DFT results

| Formula | Space group | System | Method | Result |
|---|---|---|---|---|
| monoclinic Pd₈AgGa₂ | C2/m, monoclinic | - | DFT (r2SCAN) | atomic volume 15.2 A^3/atom |
| tetragonal Ag₂CuSiS₄ | I-4, tetragonal | - | vdW-DF3-opt2 | density of electronic states g(E) within roughly 0.2 eV on either side of the Fermi level 0.772 states/eV per atom |
| tetragonal barium copper sulfide fluoride | P4/nmm, tetragonal | p-type transport | HSE06+SOC | thermopower at 900 K for a doping level of 1e+18 cm⁻³ 731 μV/K; thermopower at 900 K for a doping level of 1e+19 cm⁻³ 533 μV/K; thermopower at 900 K for a doping level of 1e+20 cm⁻³ 334 μV/K; thermopower at 900 K for a doping level of 1e+21 cm⁻³ 142 μV/K |
| MnPd7As2 | I4/mmm | - | DFT (r2SCAN) | average Mn Bader charge 0.97 e; average Pd Bader charge -0.19 e; average As Bader charge 0.16 e |
| tetragonal Sr₈Sb₅Br | I-4, tetragonal | - | r2SCAN+rVV10 | ab-plane effective electron mass 0.92 m0; conduction-band effective mass along c 0.19 m0 |
| trigonal HgAs₂O₆ | P-31m, trigonal | - | DFT (r2SCAN) | modulus of rigidity (G) 45 GPa; Young's modulus 122 GPa |
| trigonal Sr₃Ti₂NbO₉ | P-3m1, trigonal | - | r2SCAN+U | average interband ε₂ between 800 and 2500 nm 0.10 |
| SrPdF4 | I4/mcm | - | DFT (PBEsol) | atomic volume 14.9 A^3/atom |
| monoclinic C₁₇H₁₅BrO | C2, monoclinic | - | r2SCAN+rVV10 | rate of change of the band gap with pressure -36.3 meV/GPa; computed bandgap volume deformation potential α_V 0.42 eV; computed change in the smallest direct energy gap per unit volumetric strain 1.30 eV; modulus of hydrostatic compression 11.6 GPa |
| triclinic C₃₂H₃₀O₈S₂ | P-1, triclinic | - | r2SCAN+rVV10 | density-of-states mass of conduction electrons 5.1 m0; 300 K effective density of conduction-band states N_C 2.9e+20 cm^-3; energy separation to the next conduction band 1.54 eV; hole effective mass 6.3 m0; valence-band density-of-states effective mass 6.3 m0; effective valence band density of states (300 K) 4e+20 cm^-3 |
| LiGa(PO4)F | P-1 | - | DFT (r2SCAN) | E above hull 0.0 meV/atom; atomization energy per atom 5.04 eV per atom; mass per unit volume 3.80 g cm⁻³ |
| RhPd3Cu2 | P4/mmm | - | DFT (r2SCAN) | unscreened free-electron (Drude) plasma energy 5.93 eV; minimum unscreened plasma energy over polarizations 5.36 eV; LSPR quality factor −ε′/ε″ (λ = 633 nm) 0.69; solar absorptance of an opaque sample 28 %; luminous transmittance of a 10 nm thick film 22 %; width of the hyperbolic region 0.00 eV |